Calculated properties

Task: estimate the r2SCAN+rVV10 result for tetragonal RbAg2AsS4 in I-42m.
Answer: main component Vzz of the EFG tensor at As 0.87 ×10²¹ V/m², asymmetry parameter η of the As EFG tensor 0.00, size of the As NMR quadrupolar coupling CQ 6.51 MHz, highest zero-field quadrupole resonance frequency of the As nuclei 3.25 MHz, main component Vzz of the EFG tensor at S 20.5 ×10²¹ V/m² and asymmetry parameter η of the S EFG tensor 0.55